DFT results

crystal  symmetry  functional  result
pyrite-type OsTe2  -  r2SCAN  elastic constant (C11) 303 GPa; elastic constant (C12) 57.9 GPa; elastic constant (C44) 84.7 GPa
Ag2 Cl8 Cs1 Ti1  #2  r2SCAN+rVV10  net magnetic moment 0.00 μB/atom